Simulation summary

We ran BEEF-vdW on Cd2Mg2STe3 (Cm, #8) (-1.2% biaxial strain in the (001) plane) and found that its volume per atom is 33 A^3/atom.
When BrEuO (P4/nmm, #129) is calculated with r2SCAN+rVV10, the electric field gradient (EFG) V_zz at oxygen nuclei is -1.57 ×10²¹ V/m², the O-site field-gradient asymmetry parameter is 0.00, the size of the O NMR quadrupolar coupling C_Q is 0.975 MHz, the highest nuclear quadrupole resonance frequency of oxygen is 0.292 MHz, the electric field gradient (EFG) V_zz at bromine nuclei is -6.51 ×10²¹ V/m² and the Br-site field-gradient asymmetry parameter is 0.00.